Computed values

C8H5CoKO5 in No. 15 | r2SCAN+rVV10 | calculated E_gap 1.5 eV
W2Al2S7O in No. 44 | DFT (r2SCAN) | calculated E_gap 0.0 eV